- BSiGeP (Cc): r2SCAN meta-GGA calculated electronic band gap 0.64 eV
- ScRh3C (Pm-3m): HSE06 hybrid DFT calculated electronic band gap 0.00 eV
- C6H10Cl4N4Pt (P-1): HISS calculated electronic band gap 4.71 eV
- Tl2PbSiTe4 (I-42m): HSE06 hybrid DFT calculated electronic band gap 1.05 eV
- La6SeCl8 (R-3): HSE06 hybrid DFT calculated electronic band gap 0.00 eV
- La2Zr2O7 (Cmc2_1): r2SCAN meta-GGA calculated electronic band gap 4.26 eV
- Na3InF6 (P2_1/c): HSE06 hybrid DFT calculated electronic band gap 7.57 eV
- KPdInCl6 (P312): HSE06 hybrid DFT calculated electronic band gap 2.74 eV
- Ba8PdPtP2 (C2/m): r2SCAN meta-GGA calculated electronic band gap 0.00 eV
- Na2AgICl6 (P1): HSE06 hybrid DFT calculated electronic band gap 1.80 eV
- Li2Ag2Zn2GeSiO8 (P-4): HSE06 hybrid DFT calculated electronic band gap 2.60 eV
- HfTiTe4 (P2/m): r²SCAN+rVV10 calculated electronic band gap 0.00 eV